tetragonal TaZn₃ in P4/mmm
functional: HSEsol+SOC
cell volume: 58.59 Å³
number of formula units Z: 1